- Co3Pt5 [P4/mmm]: SCAN+rVV10 cell volume V (8 atoms) 107.1 Å³, volume per atom 13.38 Å³